DFT results

r²SCAN run on PbHgO3 in R-3 finished: energy above hull = 37 meV/atom, cohesive energy = 3.06 eV/atom, states at Fermi level = 0.05 per eV per atom, unenhanced Sommerfeld coefficient = 0.65 mJ/(mol K²), density = 10.43 g/cm³, formation energy with spin-orbit coupling = -0.648 eV/atom
PBEsol+DMFT run on YZnNiGe2 in No. 22 finished: electronic heat capacity coefficient γ = 2.955 mJ/(mol K²)
PBEsol+DMFT run on ZrNbCGe in No. 164 finished: electronic heat capacity coefficient γ = 3.568 mJ/(mol K²)
r²SCAN run on Na10SrSn12 in No. 217 finished: isochoric heat capacity (50 K) = 290 J/(mol K), isochoric heat capacity (100 K) = 467 J/(mol K), isochoric heat capacity (200 K) = 543 J/(mol K), isochoric heat capacity (298 K) = 559 J/(mol K), isochoric heat capacity (600 K) = 570 J/(mol K), isochoric heat capacity (1000 K) = 573 J/(mol K)
r²SCAN run on Ca2Pd3Cu in R-3m finished: energy above hull = 0.0 meV/atom, cohesive energy = 4.02 eV/atom, states at Fermi level = 0.36 per eV per atom, unenhanced Sommerfeld coefficient = 5.10 mJ/(mol K²), density = 7.04 g/cm³
PBEsol+DMFT run on TiSn2Se6 in No. 148 (remark: doubtful: differences from other cells or methods may come from unequal k-meshes, smearings or other settings) finished: electronic heat capacity coefficient γ = 2.160 mJ/(mol K²)
r²SCAN run on Ca3AuIn2 in No. 123 finished: energy above hull = 27 meV/atom, cohesive energy = 3.06 eV/atom, states at Fermi level = 0.55 per eV per atom, unenhanced Sommerfeld coefficient = 7.80 mJ/(mol K²), density = 5.69 g/cm³, formation energy with spin-orbit coupling = -0.653 eV/atom
r²SCAN run on MgRh3C in No. 221 finished: energy above hull = 0.0 meV/atom, cohesive energy = 5.40 eV/atom, states at Fermi level = 0.69 per eV per atom, unenhanced Sommerfeld coefficient = 8.20 mJ/(mol K²), density = 8.72 g/cm³
PBEsol+DMFT run on WMoRhPt in No. 47 finished: electronic heat capacity coefficient γ = 7.668 mJ/(mol K²)
PBEsol+DMFT run on Ti2CuAl3 (10-10) surface in No. 194, slab thickness = 8.9 Å finished: electronic heat capacity coefficient γ = 21.822 mJ/(mol K²)
r²SCAN run on ZnRuO4 in P2/c finished: vibrational entropy (50 K) = 6.0 J/(mol K), vibrational entropy (100 K) = 25.8 J/(mol K), vibrational entropy (200 K) = 72.0 J/(mol K), vibrational entropy (298 K) = 113.4 J/(mol K), vibrational entropy (600 K) = 202.8 J/(mol K), vibrational entropy (1000 K) = 275.4 J/(mol K)
PET-OMAD-S (machine-learned potential) run on SnGeSi2O8 in C2/m finished: lowest optical phonon at the zone centre (negative if imaginary) = 149.2 cm⁻¹, mean linear thermal expansion coefficient at 300 K = 4.754 10⁻⁶/K, mean Grüneisen parameter at 300 K = 1.168, heat capacity at constant pressure at 300 K = 198.5 J/(mol K), entropy at 298.15 K = 150.7 J/(mol K)
r2SCAN, harmonic, at constant volume run on HgIr2Se4 in No. 227 finished: harmonic heat capacity at 298 K by r2SCAN = 164.5 J/(mol K)
PBEsol+DMFT run on L12 NbAl3 finished: electronic heat capacity coefficient γ = 5.580 mJ/(mol K²)
PBEsol+DMFT run on NiGe2 in C2/m, -1.5% uniaxial strain along [100] finished: electronic heat capacity coefficient γ = 2.532 mJ/(mol K²)
r²SCAN run on TeO3 in R-3c, at 2 GPa finished: entropy at 298.15 K = 60.12 J/(mol K); vs experiment: TeO3 (R-3c) at ambient pressure: standard entropy = 63.48 J/(mol K) (298 K)
PET-OMAD-S (machine-learned potential) run on OsB in P-6m2 finished: lowest optical phonon at the zone centre (negative if imaginary) = 593.2 cm⁻¹, mean linear thermal expansion coefficient at 300 K = 4.167 10⁻⁶/K, thermal expansion coefficient across the c axis at 300 K = 3.514 10⁻⁶/K, thermal expansion coefficient along the c axis at 300 K = 5.472 10⁻⁶/K, mean Grüneisen parameter at 300 K = 1.454, heat capacity at constant pressure at 300 K = 36.74 J/(mol K)
r²SCAN run on Sr2Pt4Ga3As in P-4m2 finished: energy above hull = 57 meV/atom, cohesive energy = 4.69 eV/atom, states at Fermi level = 0.36 per eV per atom, unenhanced Sommerfeld coefficient = 8.6 mJ/(mol K²), density = 10.39 g/cm³, formation energy with spin-orbit coupling = -0.890 eV/atom
PBEsol run on MgLaAuP2 in No. 156 finished: entropy at 298.15 K = 167.15 J/(mol K)
r²SCAN run on MoCo2Ir in No. 38 finished: energy above hull = 107 meV/atom, cohesive energy = 5.61 eV/atom, states at Fermi level = 0.54 per eV per atom, unenhanced Sommerfeld coefficient = 5.08 mJ/(mol K²), density = 13.26 g/cm³, formation energy with spin-orbit coupling = -0.066 eV/atom
r²SCAN run on TaIrZn in No. 189 finished: energy above hull = 35 meV/atom, cohesive energy = 5.99 eV/atom, states at Fermi level = 0.72 per eV per atom, unenhanced Sommerfeld coefficient = 5.07 mJ/(mol K²), density = 15.97 g/cm³, formation energy with spin-orbit coupling = -0.480 eV/atom
r2SCAN+rVV10 run on C16H8Cl3Cu2N4S4Se4 in No. 2 finished: energy above hull = 368 meV/atom, cohesive energy = 4.69 eV/atom, states at Fermi level = 0.14 per eV per atom, unenhanced Sommerfeld coefficient = 13.9 mJ/(mol K²), density = 2.66 g/cm³
PBEsol+DMFT run on FeIr2Rh in No. 119 finished: electronic heat capacity coefficient γ = 31.096 mJ/(mol K²)
PBEsol+DMFT run on MgSc3Pd2 in P4/mmm, (110) surface, 7.1 Å film finished: electronic heat capacity coefficient γ = 14.844 mJ/(mol K²)
r²SCAN run on La3MgC in C2/m finished: energy above hull = 64 meV/atom, cohesive energy = 4.34 eV/atom, states at Fermi level = 0.86 per eV per atom, unenhanced Sommerfeld coefficient = 10.10 mJ/(mol K²), density = 5.26 g/cm³
r²SCAN run on MgIr2B2 in No. 139 finished: energy above hull = 12 meV/atom, cohesive energy = 6.15 eV/atom, states at Fermi level = 0.13 per eV per atom, unenhanced Sommerfeld coefficient = 1.55 mJ/(mol K²), density = 11.99 g/cm³, formation energy with spin-orbit coupling = -0.461 eV/atom
r2SCAN+DMFT at 600 K with a fixed double counting run on Ti6Fe7Zn5 in R-3m, double counting: fixed, bands: r2scan, kelvin: 600 finished: magnetic ions' share of the states at the poorer edge of the gap by DMFT, taken as 0 if there is no gap or a wide band sets it = 0.00 %, electronic heat capacity coefficient by DMFT = 128 mJ/(mol K²)
r²SCAN run on La2Pd9Ga in No. 65 finished: energy above hull = 6 meV/atom, cohesive energy = 4.69 eV/atom, states at Fermi level = 0.42 per eV per atom, unenhanced Sommerfeld coefficient = 12.0 mJ/(mol K²), density = 9.85 g/cm³
r2SCAN+rVV10 run on GaNb2Te4 in No. 12 finished: energy above hull = 118 meV/atom, cohesive energy = 4.24 eV/atom, states at Fermi level = 0.37 per eV per atom, unenhanced Sommerfeld coefficient = 6.16 mJ/(mol K²), density = 6.94 g/cm³, formation energy with spin-orbit coupling = -0.434 eV/atom
r2SCAN+rVV10 run on (NH4)2C2O4·H2O in P21212 finished: isochoric heat capacity (50 K) = 38 J/(mol K), isochoric heat capacity (100 K) = 86 J/(mol K), isochoric heat capacity (200 K) = 150 J/(mol K), isochoric heat capacity (298 K) = 194 J/(mol K), isochoric heat capacity (600 K) = 285 J/(mol K), isochoric heat capacity (1000 K) = 357 J/(mol K)
PBEsol+DMFT run on Co2Ge in No. 62, uniaxially strained by -0.8% along [010] finished: electronic heat capacity coefficient γ = 17.802 mJ/(mol K²)
r²SCAN run on SrAuAs in No. 194 finished: lowest optical phonon at the zone centre (negative if imaginary) = 52.22 cm⁻¹, mean linear thermal expansion coefficient at 300 K = 15.22 10⁻⁶/K, thermal expansion coefficient across the c axis at 300 K = 13.18 10⁻⁶/K, thermal expansion coefficient along the c axis at 300 K = 19.29 10⁻⁶/K, mean Grüneisen parameter at 300 K = 1.661, heat capacity at constant pressure at 300 K = 74.55 J/(mol K)